[r²SCAN] CaAu2Zn3 (No. 191): ΔE_hull = 5 meV/atom, E_coh = 2.70 eV atom⁻¹, density of states at the Fermi energy = 0.36 per eV per atom, unenhanced Sommerfeld coefficient γ = 5.16 mJ/(mol K²), mass per unit volume = 9.52 g/cm3, formation energy with SOC = -0.490 eV atom⁻¹
[r²SCAN] Ta5Cr4Rh (No. 123): ΔE_hull = 87 meV/atom, E_coh = 5.98 eV atom⁻¹, density of states at the Fermi energy = 0.58 per eV per atom, unenhanced Sommerfeld coefficient γ = 13.7 mJ/(mol K²), mass per unit volume = 13.48 g/cm3, formation energy with SOC = -0.072 eV atom⁻¹
[r²SCAN] Ta4CoAs (No. 124): ΔE_hull = 74 meV/atom, E_coh = 6.88 eV atom⁻¹, density of states at the Fermi energy = 0.39 per eV per atom, unenhanced Sommerfeld coefficient γ = 5.46 mJ/(mol K²), mass per unit volume = 14.73 g/cm3, formation energy with SOC = -0.319 eV atom⁻¹
[r²SCAN] Li2La2Rh4B (No. 139): ΔE_hull = 0.0 meV/atom, E_coh = 4.94 eV atom⁻¹, density of states at the Fermi energy = 0.21 per eV per atom, unenhanced Sommerfeld coefficient γ = 4.41 mJ/(mol K²), mass per unit volume = 7.96 g/cm3
[r²SCAN] B2 TaRu (Pm-3m): ΔE_hull = 98 meV/atom, E_coh = 7.46 eV atom⁻¹, density of states at the Fermi energy = 0.99 per eV per atom, unenhanced Sommerfeld coefficient γ = 4.68 mJ/(mol K²), mass per unit volume = 14.84 g/cm3, formation energy with SOC = -0.342 eV atom⁻¹ [measured: TaRu (L1_0, P4/mmm): density = 14.83 g/cm³]
[r²SCAN] YbAu4 (No. 87): ΔE_hull = 1 meV/atom, E_coh = 3.70 eV atom⁻¹, density of states at the Fermi energy = 0.95 per eV per atom, unenhanced Sommerfeld coefficient γ = 11.20 mJ/(mol K²), mass per unit volume = 16.74 g/cm3, formation energy with SOC = -0.564 eV atom⁻¹
[r²SCAN] Hf4C3S (No. 194): ΔE_hull = 14 meV/atom, E_coh = 7.68 eV atom⁻¹, density of states at the Fermi energy = 0.22 per eV per atom, unenhanced Sommerfeld coefficient γ = 4.24 mJ/(mol K²), mass per unit volume = 11.85 g/cm3, formation energy with SOC = -1.278 eV atom⁻¹
[r²SCAN] ScNb2Ga4 (No. 139): ΔE_hull = 8 meV/atom, E_coh = 4.54 eV atom⁻¹, density of states at the Fermi energy = 0.34 per eV per atom, unenhanced Sommerfeld coefficient γ = 5.60 mJ/(mol K²), mass per unit volume = 7.00 g/cm3
[r²SCAN] CaYAu2 (No. 123): ΔE_hull = 31 meV/atom, E_coh = 4.14 eV atom⁻¹, density of states at the Fermi energy = 0.65 per eV per atom, unenhanced Sommerfeld coefficient γ = 6.16 mJ/(mol K²), mass per unit volume = 9.27 g/cm3, formation energy with SOC = -0.898 eV atom⁻¹
[r²SCAN] Cu3CoSe4 (No. 215): ΔE_hull = 59 meV/atom, E_coh = 3.52 eV atom⁻¹, density of states at the Fermi energy = 0.38 per eV per atom, unenhanced Sommerfeld coefficient γ = 7.20 mJ/(mol K²), mass per unit volume = 5.72 g/cm3
[r²SCAN] Ta3WRu (No. 63): ΔE_hull = 0.0 meV/atom, E_coh = 7.93 eV atom⁻¹, density of states at the Fermi energy = 0.28 per eV per atom, unenhanced Sommerfeld coefficient γ = 3.25 mJ/(mol K²), mass per unit volume = 16.58 g/cm3, formation energy with SOC = -0.307 eV atom⁻¹
[r²SCAN] Sr2NiZn7 (No. 115): ΔE_hull = 65 meV/atom, E_coh = 2.05 eV atom⁻¹, density of states at the Fermi energy = 0.53 per eV per atom, unenhanced Sommerfeld coefficient γ = 12.5 mJ/(mol K²), mass per unit volume = 5.91 g/cm3